Computed values

A substitutional germanium impurity at the arsenic site (Ge$_{\mathrm{As}}$) in Na$_3$AsS$_3$ (P2$_1$3, cubic) was studied in r²SCAN with HSE06 band edges, where its full width at half maximum of the emission band at 300 K for electron capture at charge 0 equals 0.55 eV.

Within HSE06, interstitial oxygen (O$_{\mathrm{i}}$) in 2H-AlN is found to have a full width at half maximum of the emission band at 300 K for electron capture at charge +1 of 0.80 eV.